r2SCAN meta-GGA gives Al$_{2}$Au$_{3}$Zr (space group P6$_{3}$/mmc) a spectral reflectance R(λ) at 450 nm of 49 %, a spectral reflectance R(λ) at 550 nm of 53 %, a spectral reflectance R(λ) at 633 nm of 56 % and a spectral reflectance R(λ) at 650 nm of 56 %. r2SCAN meta-GGA gives Ga$_{5}$Au$_{7}$La (space group Imm2) a spectral reflectance R(λ) at 450 nm of 65 %, a spectral reflectance R(λ) at 550 nm of 73 %, a spectral reflectance R(λ) at 633 nm of 75 % and a spectral reflectance R(λ) at 650 nm of 76 %. r2SCAN meta-GGA gives CuAuSe4 (space group P2/c) a spectral reflectance R(λ) at 450 nm of 41 %, a spectral reflectance R(λ) at 550 nm of 41 %, a spectral reflectance R(λ) at 633 nm of 42 % and a spectral reflectance R(λ) at 650 nm of 42 %. r2SCAN meta-GGA gives NbHfSi$_{2}$As$_{2}$ (space group P4mm) a spectral reflectance R(λ) at 450 nm of 52 %, a spectral reflectance R(λ) at 550 nm of 48 %, a spectral reflectance R(λ) at 633 nm of 45 % and a spectral reflectance R(λ) at 650 nm of 44 %. r2SCAN meta-GGA gives CuSe$_{2}$ (space group C2/m) a spectral reflectance R(λ) at 450 nm of 33 %, a spectral reflectance R(λ) at 550 nm of 33 %, a spectral reflectance R(λ) at 633 nm of 34 % and a spectral reflectance R(λ) at 650 nm of 34 %. r2SCAN meta-GGA gives Sn$_{4}$Cu$_{3}$PdLa$_{2}$ (space group P-4m2) a spectral reflectance R(λ) at 450 nm of 47 %, a spectral reflectance R(λ) at 550 nm of 53 %, a spectral reflectance R(λ) at 633 nm of 55 % and a spectral reflectance R(λ) at 650 nm of 55 %. r2SCAN meta-GGA predicts that Sc2MgIr2 (space group Immm) has a spectral reflectance R(λ) at 450 nm of 46 %, a spectral reflectance R(λ) at 550 nm of 49 %, a spectral reflectance R(λ) at 633 nm of 49 % and a spectral reflectance R(λ) at 650 nm of 49 %. r2SCAN meta-GGA gives Zn$_{2}$NiHf (space group Cmcm) a spectral reflectance R(λ) at 450 nm of 42 %, a spectral reflectance R(λ) at 550 nm of 48 %, a spectral reflectance R(λ) at 633 nm of 56 % and a spectral reflectance R(λ) at 650 nm of 58 %.